First-principles data

Within r2SCAN, Ca2Pd3CuSi4 (P-4m2) is found to have a nearest neighbours (Cu–Si) of 2.43 Å, a nearest neighbours (Pd–Si) of 2.43 Å and a nearest neighbours (Ca–Si) of 3.17 Å.

Cu2CdSiTe2Se2 (Fmm2) (temp. 600 K) was studied in r2SCAN+rVV10, where its lattice thermal conductivity (a) equals 1.6 W/(m K), its lattice thermal conductivity (b) equals 1.5 W/(m K) and its lattice thermal conductivity (c) equals 1.3 W/(m K).

Tl3La(BO3)4 (R32) was studied in HSE06, where its calculated least direct gap equals 3.61 eV, its calculated band gap with spin-orbit coupling equals 3.14 eV and its calculated least direct gap with spin-orbit coupling equals 3.61 eV.

Within r2SCAN+rVV10, K3GaCl6 (Cmc21) is found to have an electrons per atom (filled shells, K 3p) of 6.0, a band centre from the valence band top (filled shells, K 3p) of -11.77 eV, an electrons per atom (filled shells, Ga 4s) of 0.8, a band centre from the valence band top (filled shells, Ga 4s) of -9.00 eV, an electrons per atom (filled shells, Ga 4p) of 1.5 and an electrons per atom (filled shells, Cl 3p) of 5.6.

Within r2SCAN+rVV10, ordered RbYbSb0.5P0.5 (P4mm) is found to have a volume of 35.5 Å³ per atom.

Ge28As27Se25Te20 glass was studied in r2SCAN+rVV10 (remark: a learned potential made the glass), where its density equals 4.905 g/cm³, its Young's modulus equals 24.644 GPa, its mean coordination equals 2.813, its mean bond length equals 2.507 Å and its formation energy equals -0.021 eV/atom.

Within r2SCAN, Y2IrAu3Ga4 (P-4m2) is found to have a volume of 18.9 Å³ per atom.

Within PBEsol, Li2SnS2Se (Cmc21) is found to have a formation energy of -0.88 eV per atom.

Within r2SCAN, CaAgO2 (C2/m) is found to have a formation energy of -1.74 eV per atom.

Within r2SCAN, Au3Al (Immm) is found to have a field gradient Vzz (Al) of 0.93 ×10²¹ V/m², a field gradient's asymmetry (Al) of 0.82, a quadrupole coupling size (Al) of 3.29 MHz and a highest NQR line (Al) of 0.894 MHz.

Within r2SCAN, YRhIrB2 (I-4m2) is found to have a states at the Fermi level of 0.25 per eV per atom.

sodalite (Na4Al3Si3O12Cl) was studied in r2SCAN, where its energy above hull equals 0.0 meV/atom, its cohesive energy equals 5.72 eV/atom and its density equals 2.31 g/cm³. In experiments on it, the density is 2.35 g/cm³ (sodalite).